Ti2NiP2 (space group #194) by r2SCAN → electrons per atom (filled shells, Ti 3d) 3.0, band centre from the Fermi level (filled shells, Ti 3d) -2.67 eV, electrons per atom (filled shells, Ni 3d) 8.8, band centre from the Fermi level (filled shells, Ni 3d) -2.88 eV, electrons per atom (filled shells, P 3p) 3.9, band centre from the Fermi level (filled shells, P 3p) -4.70 eV
Ga3AlNSbAs2 (space group #6) by optB88-vdW (remark: doubtful: it includes the strain energy of another functional's geometry) → formation energy -0.26 eV/atom
Sr2AgGa3 (space group #69) by r2SCAN → width of hyperbolic range 0.00 eV, mean interband ε2 from 800 to 2500 nm 36
MgCr2HfS6 (space group R3) by r2SCAN shifted to the HSE06 gap → refractive index at 589 nm (across c) 3.36, refractive index at 589 nm (along c) 4.31
C2H6MnO6P2 (space group #2) by r2SCAN+rVV10 → nearest neighbours (H–O) 1.00 Å, nearest neighbours (H–C) 1.09 Å, nearest neighbours (P–O) 1.50 Å, nearest neighbours (Mn–O) 2.07 Å
Sc5Sb3 (space group #62) by r2SCAN → bulk modulus 78 GPa
MnCoNiSb (space group #216) by r2SCAN → nearest neighbours (Co–Sb) 2.62 Å, nearest neighbours (Mn–Co) 2.62 Å, nearest neighbours (Mn–Ni) 2.62 Å
C7H5Cl2NO (space group Cc) by r2SCAN with spin–orbit coupling → valence spin splitting 0.00 meV, conduction spin splitting 0.00 meV